First-principles data

* michenerite (PdBiTe), (111)-oriented surface, outermost layer half a layer of Te, subsurface Bi: r2SCAN+rVV10 work function 4.84 eV